With PBEsol, we obtain for Hf2Pt in Fd-3m a Hill shear modulus of 54.58 GPa, a Young's modulus (Voigt–Reuss–Hill average) of 146.7 GPa, an elastic constant C11 of 234.2 GPa, an elastic constant C12 of 118.3 GPa and an elastic constant C44 of 52.42 GPa.
With PET-OMAD-S (machine-learned potential), we obtain for Al4As3P in I-42m a Hill shear modulus of 37.35 GPa, a Young's modulus (Voigt–Reuss–Hill average) of 95.31 GPa, an elastic constant C11 of 103.9 GPa, an elastic constant C12 of 54.30 GPa, an elastic constant C13 of 54.45 GPa and an elastic constant C33 of 103.8 GPa.
Calculations on Sn4Zn4SeSTe6 in P-1 with PET-MAD-S 1.6 (machine-learned potential) yield a Hill shear modulus of 21.63 GPa, a Young's modulus (Voigt–Reuss–Hill average) of 54.70 GPa, a ν (Hill average) of 0.265, a longitudinal acoustic velocity (polycrystalline average) of 3.293 km/s, a speed of sound (shear waves, polycrystal) of 1.863 km/s and a Debye temperature (elastic) of 205.9 K.
With PET-OMat-S (machine-learned potential), we obtain for Co8Fe4GeSi3 in Pm-3m a Hill shear modulus of 65.68 GPa, a Young's modulus (Voigt–Reuss–Hill average) of 175.9 GPa, a maximum zone-centre vibrational frequency of the computational cell of 325.1 cm⁻¹, a ΔH_mix relative to FeCo2Ge (Fm-3m) and FeCo2Si (Fm-3m) of 0.740 meV atom⁻¹, a ν (Hill average) of 0.339 and a longitudinal acoustic velocity (polycrystalline average) of 5.861 km/s.
Calculations on Al2CdGaZn in I4mm with PET-OMAD-S (machine-learned potential) yield a Hill shear modulus of 13.03 GPa, a Young's modulus (Voigt–Reuss–Hill average) of 36.60 GPa, an elastic constant C11 of 81.46 GPa, an elastic constant C12 of 61.85 GPa, an elastic constant C13 of 43.34 GPa and an elastic constant C33 of 120.0 GPa.
With EAM (force field), we obtain for Fe2Co7 in P-31m a Hill shear modulus of 52.18 GPa, a Young's modulus (Voigt–Reuss–Hill average) of 141.6 GPa, an elastic constant C11 of 272.4 GPa, an elastic constant C12 of 126.2 GPa, an elastic constant C13 of 97.33 GPa and an elastic constant C33 of 297.5 GPa.
Calculations on Co4Fe6NiPd in C2/m with PET-OMat-S (machine-learned potential) yield a Hill shear modulus of 51.58 GPa, a Young's modulus (Voigt–Reuss–Hill average) of 140.4 GPa, a maximum zone-centre vibrational frequency of the computational cell of 298.5 cm⁻¹, a ν (Hill average) of 0.361, a longitudinal acoustic velocity (polycrystalline average) of 5.280 km/s and a speed of sound (shear waves, polycrystal) of 2.459 km/s.
Calculations on BiLaNa2S2Se2 in P2/m with PET-OMat-S (machine-learned potential) yield a Hill shear modulus of 21.16 GPa, a Young's modulus (Voigt–Reuss–Hill average) of 52.91 GPa, a maximum zone-centre vibrational frequency of the computational cell of 220.4 cm⁻¹, a ΔH_mix relative to Na2LaBiS4 (P2/m) and Na2LaBiSe4 (P2/m) of 20.36 meV atom⁻¹, a ν (Hill average) of 0.250 and a longitudinal acoustic velocity (polycrystalline average) of 3.650 km/s.
With LDA, we obtain for CCsP in R3m a Hill shear modulus of 2.35 GPa, a Young's modulus (Voigt–Reuss–Hill average) of 6.60 GPa, a maximum zone-centre vibrational frequency of the computational cell of 1220 cm⁻¹, a ν (Hill average) of 0.405, a longitudinal acoustic velocity (polycrystalline average) of 2.328 km/s and a speed of sound (shear waves, polycrystal) of 0.931 km/s.
With PET-MAD-S 1.6 (machine-learned potential), we obtain for AsBiCdSn in I2_12_12_1 a Hill shear modulus of 17.13 GPa, a Young's modulus (Voigt–Reuss–Hill average) of 45.39 GPa, a maximum zone-centre vibrational frequency of the computational cell of 200.4 cm⁻¹, a ν (Hill average) of 0.325, a longitudinal acoustic velocity (polycrystalline average) of 3.182 km/s and a speed of sound (shear waves, polycrystal) of 1.621 km/s.
Calculations on BaMgBiBr in R-3m with PET-OMAD-S (machine-learned potential) yield a Hill shear modulus of 15.16 GPa, a Young's modulus (Voigt–Reuss–Hill average) of 38.79 GPa, an elastic constant C11 of 50.49 GPa, an elastic constant C12 of 21.86 GPa, an elastic constant C13 of 21.11 GPa and an elastic constant C33 of 37.38 GPa.
Calculations on MnNi10Pd in C2/m with MACE-MPA-0 (machine-learned potential) yield a Hill shear modulus of 89.10 GPa, a Young's modulus (Voigt–Reuss–Hill average) of 232.1 GPa, a ν (Hill average) of 0.302, a longitudinal acoustic velocity (polycrystalline average) of 5.912 km/s, a speed of sound (shear waves, polycrystal) of 3.147 km/s and a Debye temperature (elastic) of 463.6 K.
With PET-OMat-S (machine-learned potential), we obtain for NiPtRhW in I-4m2 a Hill shear modulus of 114.2 GPa, a Young's modulus (Voigt–Reuss–Hill average) of 299.3 GPa, an elastic constant C11 of 353.1 GPa, an elastic constant C12 of 210.4 GPa, an elastic constant C13 of 213.7 GPa and an elastic constant C33 of 395.8 GPa.
Calculations on PdPtAgS3 in C2/m with PBEsol yield a Hill shear modulus of 22.38 GPa, a Young's modulus (Voigt–Reuss–Hill average) of 60.97 GPa, a maximum zone-centre vibrational frequency of the computational cell of 352.6 cm⁻¹, a ΔH_mix relative to Pd2AgS3 (P-3m1) and Pt2AgS3 (P-3m1) of -3.597 meV atom⁻¹, a ν (Hill average) of 0.362 and a longitudinal acoustic velocity (polycrystalline average) of 3.634 km/s.
Calculations on AgAl4Co4Cu in Pm with PET-OMat-S (machine-learned potential) yield a Hill shear modulus of 52.12 GPa, a Young's modulus (Voigt–Reuss–Hill average) of 137.9 GPa, a maximum zone-centre vibrational frequency of the computational cell of 399.6 cm⁻¹, a ΔH_mix relative to Co2AgAl2 (R3m) and Co2CuAl2 (R3m) of 2.089 meV atom⁻¹, a ν (Hill average) of 0.323 and a longitudinal acoustic velocity (polycrystalline average) of 5.507 km/s.
Calculations on Rb3K2LiAs2 in R-3m with PET-OMat-S+D3(BJ) (machine-learned potential) yield a Hill shear modulus of 8.52 GPa, a Young's modulus (Voigt–Reuss–Hill average) of 21.66 GPa, an elastic constant C11 of 32.98 GPa, an elastic constant C12 of 11.39 GPa, an elastic constant C13 of 3.78 GPa and an elastic constant C33 of 37.80 GPa.
With SevenNet-l3i5 (machine-learned potential), we obtain for O7Sc2Sn2 in Fd-3m a Hill shear modulus of 81.46 GPa, a Young's modulus (Voigt–Reuss–Hill average) of 210.5 GPa, an elastic constant C11 of 332.8 GPa, an elastic constant C12 of 86.73 GPa, an elastic constant C44 of 61.44 GPa and a ν (Hill average) of 0.292.
Calculations on AlMoNb2 in Ama2 with PET-MAD-S 1.6 (machine-learned potential) (remark: doubtful: the cell is unstable against strain in DFT) yield a Hill shear modulus of 77.78 GPa, a Young's modulus (Voigt–Reuss–Hill average) of 200.6 GPa, a ν (Hill average) of 0.289, a longitudinal acoustic velocity (polycrystalline average) of 5.840 km/s, a speed of sound (shear waves, polycrystal) of 3.179 km/s and a Debye temperature (elastic) of 413.4 K.
Calculations on CsI3Rb2 in P-3m1 with PET-OMAD-S (machine-learned potential) yield a Hill shear modulus of 4.46 GPa, a Young's modulus (Voigt–Reuss–Hill average) of 11.61 GPa, an elastic constant C11 of 15.35 GPa, an elastic constant C12 of 5.40 GPa, an elastic constant C13 of 8.25 GPa and an elastic constant C33 of 13.07 GPa.
With Stillinger-Weber (force field), we obtain for CdSe2Te2Zn3 in Pm a Hill shear modulus of 28.52 GPa, a Young's modulus (Voigt–Reuss–Hill average) of 74.45 GPa, a ν (Hill average) of 0.305, a longitudinal acoustic velocity (polycrystalline average) of 4.264 km/s, a speed of sound (shear waves, polycrystal) of 2.257 km/s and a Debye temperature (elastic) of 251.1 K.
With PBEsol, we obtain for Zn6S3Se2Te in R3m a Hill shear modulus of 29.93 GPa, a Young's modulus (Voigt–Reuss–Hill average) of 78.15 GPa, an elastic constant C11 of 110.1 GPa, an elastic constant C12 of 49.01 GPa and an elastic constant C13 of 39.55 GPa.
Calculations on OPb in Fm-3m (on the lattice of BaO) with N12 yield a Hill shear modulus of 20.86 GPa, a Young's modulus (Voigt–Reuss–Hill average) of 53.09 GPa, an elastic constant C11 of 51.68 GPa, an elastic constant C12 of 32.51 GPa, an elastic constant C44 of 34.86 GPa and a ν (Hill average) of 0.273.
With PET-OMat-S (machine-learned potential), we obtain for Co5Pt in Cmmm a Hill shear modulus of 93.08 GPa, a Young's modulus (Voigt–Reuss–Hill average) of 232.5 GPa, a ν (Hill average) of 0.249, a longitudinal acoustic velocity (polycrystalline average) of 4.913 km/s, a speed of sound (shear waves, polycrystal) of 2.840 km/s and a Debye temperature (elastic) of 412.9 K.
With PBEsol, we obtain for Be4O3S in P-43m a Hill shear modulus of 113.9 GPa, a Young's modulus (Voigt–Reuss–Hill average) of 278.6 GPa, a maximum zone-centre vibrational frequency of the computational cell of 945.5 cm⁻¹, a ΔH_mix relative to BeS (F-43m) and BeO (F-43m) of 271.3 meV atom⁻¹, a ν (Hill average) of 0.223 and a longitudinal acoustic velocity (polycrystalline average) of 10.64 km/s.
Calculations on Mo15Nb in Pm-3m with PET-OMAD-S (machine-learned potential) yield a Hill shear modulus of 89.47 GPa, a Young's modulus (Voigt–Reuss–Hill average) of 240.0 GPa, an elastic constant C11 of 416.6 GPa, an elastic constant C12 of 169.3 GPa, an elastic constant C44 of 71.89 GPa and a ν (Hill average) of 0.341.
With PET-OMat-S (machine-learned potential), we obtain for Pb5SeSnTe5 in Pm a Hill shear modulus of 11.28 GPa, a Young's modulus (Voigt–Reuss–Hill average) of 30.20 GPa, a ν (Hill average) of 0.339, a longitudinal acoustic velocity (polycrystalline average) of 2.479 km/s, a speed of sound (shear waves, polycrystal) of 1.223 km/s and a Debye temperature (elastic) of 125.8 K.
Calculations on SrAg2Zn2 in P4/nmm with PET-OMat-S (machine-learned potential) yield a Hill shear modulus of 10.75 GPa, a Young's modulus (Voigt–Reuss–Hill average) of 30.06 GPa, an elastic constant C11 of 64.87 GPa, an elastic constant C12 of 34.29 GPa, an elastic constant C13 of 46.30 GPa and an elastic constant C33 of 60.89 GPa.
With MACE-MPA-0 (machine-learned potential), we obtain for MgS6Ta2 in C2/m a Hill shear modulus of 12.50 GPa, a Young's modulus (Voigt–Reuss–Hill average) of 32.49 GPa, a ν (Hill average) of 0.300, a longitudinal acoustic velocity (polycrystalline average) of 3.309 km/s, a speed of sound (shear waves, polycrystal) of 1.769 km/s and a Debye temperature (elastic) of 196.7 K.
Calculations on BrGaI in C2/m with PET-OMat-S+D3(BJ) (machine-learned potential) yield a Hill shear modulus of 5.92 GPa, a Young's modulus (Voigt–Reuss–Hill average) of 14.94 GPa, a maximum zone-centre vibrational frequency of the computational cell of 288.0 cm⁻¹ and a ν (Hill average) of 0.262.
Calculations on CoCuPt4W2 in P4/mmm with EAM (force field) yield a Hill shear modulus of 54.50 GPa, a Young's modulus (Voigt–Reuss–Hill average) of 151.6 GPa, an elastic constant C11 of 252.1 GPa, an elastic constant C12 of 218.1 GPa, an elastic constant C13 of 212.7 GPa and an elastic constant C33 of 298.6 GPa.
Calculations on C2CrMo2N2W in P-3m1 with MACE-MPA-0 (machine-learned potential) yield a Hill shear modulus of 182.6 GPa, a Young's modulus (Voigt–Reuss–Hill average) of 477.7 GPa, an elastic constant C11 of 638.7 GPa, an elastic constant C12 of 274.4 GPa, an elastic constant C13 of 279.5 GPa and an elastic constant C33 of 812.7 GPa.
With PET-MAD-S 1.6 (machine-learned potential), we obtain for In3Pd2Pt in P4/mmm a Hill shear modulus of 20.70 GPa, a Young's modulus (Voigt–Reuss–Hill average) of 58.66 GPa, an elastic constant C11 of 120.6 GPa, an elastic constant C12 of 116.1 GPa, an elastic constant C13 of 113.5 GPa and an elastic constant C33 of 128.2 GPa.